Calculated properties

r²SCAN run on GaSiAsSe (space group P3m1) (remark: signs depend on the cell's orientation) finished: d33 coefficient for second-harmonic generation = -6.74 pm/V, d22 coefficient for second-harmonic generation = 3.89 pm/V, d31 coefficient for second-harmonic generation = 3.27 pm/V
r²SCAN run on PbCrF₆ (space group R3̄m) finished: V/N = 13 Å³ per atom
r²SCAN run on V3Mn4Si (space group R-3m) finished: shear modulus = 90.1 GPa, elastic modulus (E) = 214 GPa, negative ratio of transverse to axial strain = 0.19, calculated density = 6.33 g/cc, bulk modulus of elasticity = 115 GPa, A^U = 0.49
r²SCAN run on Ti₃Pt₄Bi₂Sb₂ (space group I4̄2m) finished: average LO phonon energy = 26 meV
LDA run on Ag₂Ge₄As₃P₃ (space group P1) finished: theoretical energy band gap = 0.0 eV
r²SCAN run on YN₀.₇₃₃S₀.₂₆₇ (space group Fm3̄m), randomly substituted solid solution finished: formation energy = -2.0 eV atom⁻¹
r2SCAN+U run on NiTe₂O₅ (space group P1̄) finished: calculated density = 5.80 g/cc, ΔE vs. competing phases = 59 meV per atom [observed: NiTe2O5 (Pnma): density = 5.71 g/cm³ (single crystal)]
r2SCAN+rVV10 run on hexagonal Ti₂InN(0001) on top of hexagonal Ru(0001) finished: work of separation W_sep = 5.75 J/m^2, d_min (film–substrate) = 2.45 Å, contact potential difference Φ(Ti₂InN) − Φ(Ru) = -0.224 eV